Computed values

* GdVxGa1−xO3 (x = 0.375) in Pnma, no. 62, disordered solid solution: r²SCAN+U mean abs. μ_spin in Gd spheres 6.85 Bohr magnetons, mean abs. μ_spin in V spheres 1.50 Bohr magnetons
* YVxAl1−xO3 (x = 0.875) in Pnma, no. 62, disordered solid solution: r²SCAN+U mean abs. μ_spin in V spheres 1.52 Bohr magnetons